Simulation summary

rev-vdW-DF2 run on Ta2Si4C5Ge (space group P3m1, trigonal) finished: unit cell volume (Z = 1) = 150.9 Å³
optB88-vdW run on RuO2 (space group P42/mnm) finished: unit cell volume (6 atoms) = 64.39 Å³
r2SCAN+D3 run on cubic perovskite KMnF3 (space group Pm-3m) finished: unit cell volume (5 atoms) = 72.70 Å³
DFT-PBEsol run on CaLaSn4 (space group F-43m, cubic) finished: unit cell volume = 667.3 Å³, number of formula units Z = 4, volume per atom = 27.80 Å³
DFT-r2SCAN run on HfZrLiAg (space group P4mm) finished: unit cell volume = 79.53 Å³, number of atoms in the cell = 4, volume per atom = 19.88 Å³
DFT-PBEsol run on Sr2Cu2CoO2S2 (space group I4/mmm) finished: unit cell volume (18 atoms) = 268.2 Å³
DFT-r2SCAN run on Sc3In2Al (space group P4/mmm, tetragonal) finished: unit cell volume = 127.6 Å³, number of atoms in the cell = 6
DFT-r2SCAN run on AlGaN2 (space group P3m1, trigonal) finished: unit cell volume = 87.31 Å³, number of atoms in the cell = 8, volume per atom = 10.91 Å³
DFT-r2SCAN run on Ba8PtAu2In (space group P2/m) finished: unit cell volume (12 atoms) = 600.8 Å³
SevenNet-l3i5 (machine-learned potential) run on Ga3InO6 (space group Cm, monoclinic) finished: unit cell volume = 237.8 Å³, number of formula units Z = 2
DFT-PBE run on TiW2 (space group I4/mmm, tetragonal) finished: unit cell volume (Z = 2) = 96.58 Å³
r2SCAN+U run on Na4CaFe4(PO4)6 (space group C2, monoclinic) finished: unit cell volume = 898.6 Å³, number of formula units Z = 2
DFT-r2SCAN run on NbCoAuZn (space group P4mm, tetragonal) finished: unit cell volume (4 atoms) = 59.36 Å³
DFT-PBEsol run on K3Cl2Br (space group P-3m1, trigonal) finished: unit cell volume = 192.0 Å³, number of atoms in the cell = 6, volume per atom = 32.00 Å³
PET-OMat-S (machine-learned potential) run on Mg2CdZnO4 (space group R3m, rhombohedral) finished: unit cell volume (hexagonal axes, 24 atoms) = 258.3 Å³, volume per atom = 10.76 Å³
LAK run on potassium red bronze (KMo3O9) finished: unit cell volume = 711.9 Å³, number of formula units Z = 4
MACE-MPA-0+D3(BJ) (machine-learned potential) run on ilmenite LiNbO3 finished: unit cell volume (hexagonal axes) = 338.7 Å³, number of formula units Z = 6, volume per atom = 11.29 Å³
DFT-PBEsol run on Ta4Nb2C3N3 (space group P-62m, hexagonal) finished: unit cell volume = 131.2 Å³, number of formula units Z = 1
DFT-r2SCAN run on Rb2H2SSe (space group Pm) finished: unit cell volume (Z = 1) = 168.3 Å³
SevenNet-0 (machine-learned potential) run on Ga3P2Sb (space group Cm, monoclinic) finished: unit cell volume (24 atoms) = 557.1 Å³
DFT-r2SCAN run on Ag2ScAlO4 (space group R-3m, rhombohedral) finished: unit cell volume (hexagonal axes, 48 atoms) = 595.8 Å³
B3LYP run on Ag5IO6 (space group R-3c, rhombohedral) finished: unit cell volume (hexagonal axes, 72 atoms) = 1052 Å³, volume per atom = 14.61 Å³
SevenNet-0 (machine-learned potential) run on Nb2Mo (space group I4/mmm, tetragonal) finished: unit cell volume (Z = 2) = 104.9 Å³
DFT-r2SCAN run on HfZrC2 (space group P4/mmm, tetragonal) finished: unit cell volume = 51.03 Å³, number of formula units Z = 1
DFT-PBE run on Tb2MnAl12 (space group P4/nbm, tetragonal) finished: unit cell volume (30 atoms) = 572.7 Å³
PET-OMat-S (machine-learned potential) run on Sn5Si3Ge2 (space group Cm, monoclinic) finished: unit cell volume (20 atoms) = 571.2 Å³
DFT-r2SCAN run on ScTi2PtN (space group I4/mcm) finished: unit cell volume = 288.8 Å³, number of formula units Z = 4, volume per atom = 14.44 Å³
PET-OMAD-S (machine-learned potential) run on BeZn3Te3S (space group R3m, rhombohedral) finished: unit cell volume (hexagonal axes) = 579.5 Å³, number of atoms in the cell = 24
LAK run on Ba3In2O6 (space group I4/mmm, tetragonal) finished: unit cell volume (Z = 2) = 395.1 Å³
r2SCAN+rVV10 run on PbThF6 (space group P321) finished: unit cell volume = 339.6 Å³, number of formula units Z = 3
DFT-r2SCAN run on TiFe4Be8 (space group I4/mmm, tetragonal) finished: unit cell volume = 248.0 Å³, number of atoms in the cell = 26
DFT-r2SCAN run on RbNi3Se4 (space group P6/mmm, hexagonal) finished: unit cell volume = 204.0 Å³, number of formula units Z = 1, volume per atom = 25.50 Å³